{"compound": "NbTaC2", "space_group": "Fd-3m, No. 227", "method": "GGA-PBE", "conventional cell volume (64 atoms) [Å³]": 719.9, "volume per atom [Å³]": 11.25}
{"compound": "Mg5Ir2Pt", "space_group": "I4/mcm", "method": "r2SCAN meta-GGA", "unit cell volume [Å³]": 573.8, "number of formula units Z": 4}
{"compound": "Sn4NiCo", "space_group": "P4/mmm, No. 123", "method": "BEEF-vdW", "unit-cell volume [Å³]": 124.3, "number of formula units Z": 1}
{"compound": "CSi3", "space_group": "C2/m, No. 12", "method": "GGA-PBEsol", "unit cell volume (16 atoms) [Å³]": 237.7}
{"compound": "TiZrHf2S8", "space_group": "P-42m, No. 111", "method": "SevenNet-l3i5 (machine-learned potential)", "unit cell volume [Å³]": 243.3, "number of atoms in the cell": 12}
{"compound": "FeCuPr2O6", "space_group": "P21/c, No. 14", "method": "r2SCAN+U", "unit-cell volume [Å³]": 234.4, "number of formula units Z": 2}
{"compound": "ZnSnGePBi", "space_group": "P1, No. 1", "method": "HSE06 hybrid DFT", "volume of the conventional unit cell [Å³]": 124.8, "number of formula units Z": 1}
{"compound": "Al4Pd5Mg", "space_group": "P4/mmm, No. 123", "method": "PET-OMat-S (machine-learned potential)", "unit cell volume (10 atoms) [Å³]": 149.3, "volume per atom [Å³]": 14.93}
{"compound": "BaThI6", "space_group": "R3", "method": "r2SCAN meta-GGA", "unit-cell volume (hexagonal axes) [Å³]": 1286, "number of atoms in the cell": 24}
{"compound": "Pd2Pt2Co", "space_group": "I4/mmm, No. 139", "method": "GGA-PBEsol", "unit cell volume [Å³]": 139.8, "number of formula units Z": 2, "volume per atom [Å³]": 13.98}
{"compound": "Cd2Li5", "space_group": "R-3m, No. 166", "method": "GGA-PBEsol", "unit cell volume (hexagonal axes, 21 atoms) [Å³]": 371.5, "volume per atom [Å³]": 17.69}
{"compound": "Al6Ga2Ru", "space_group": "P-62m, No. 189", "method": "HSE06 hybrid DFT", "unit cell volume [Å³]": 143.6, "number of formula units Z": 1, "volume per atom [Å³]": 15.96}
{"compound": "CN", "space_group": "Pnnm, No. 58", "method": "optB88-vdW", "cell volume V (8 atoms) [Å³]": 49.93, "volume per atom [Å³]": 6.241}
{"compound": "AlMn4CuSe8", "space_group": "F-43m, No. 216", "method": "DFT-LDA", "cell volume [Å³]": 1104, "number of atoms in the cell": 56, "volume per atom [Å³]": 19.72}
{"compound": "NbTaNa2O6", "space_group": "R3, No. 146", "method": "MACE-MPA-0 (machine-learned potential)", "conventional cell volume (hexagonal axes) [Å³]": 372.2, "number of atoms in the cell": 30}
{"compound": "Nb6CsP3S6", "space_group": "P-62m, No. 189", "method": "r2SCAN+rVV10", "unit cell volume [Å³]": 351.7, "number of formula units Z": 1, "volume per atom [Å³]": 21.98}
{"compound": "ZnHgSeTe", "space_group": "R3m, No. 160", "method": "DFT-LDA", "unit cell volume (hexagonal axes) [Å³]": 331.7, "number of formula units Z": 3}
{"compound": "GaInCu2O4", "space_group": "P-3m1, No. 164", "method": "MACE-MPA-0 (machine-learned potential)", "volume of the unit cell [Å³]": 103.6, "number of atoms in the cell": 8}
{"compound": "Be4MgSSe4", "space_group": "R3m, No. 160", "method": "r2SCAN meta-GGA", "unit cell volume (hexagonal axes, Z = 3) [Å³]": 548.3}
{"compound": "Ag4CuPd", "space_group": "C2/m, No. 12", "method": "r2SCAN meta-GGA", "volume of the unit cell [Å³]": 191.0, "number of formula units Z": 2}
{"compound": "GeSi4C", "space_group": "Cm, No. 8", "method": "PET-MAD-S 1.6 (machine-learned potential)", "unit cell volume (12 atoms) [Å³]": 200.4}
{"compound": "PdK2Br6", "space_group": "Fm-3m, No. 225", "method": "rev-vdW-DF2", "unit-cell volume (Z = 4) [Å³]": 1068}
{"compound": "WMnO4", "space_group": "Cmcm", "method": "MACE-MPA-0 (machine-learned potential)", "remark": "not the ground state", "conventional cell volume [Å³]": 379.2, "number of formula units Z": 4}
{"compound": "Ge3Sn", "space_group": "C2/m, No. 12", "method": "PET-OMat-S (machine-learned potential)", "unit cell volume [Å³]": 433.3, "number of atoms in the cell": 16, "volume per atom [Å³]": 27.08}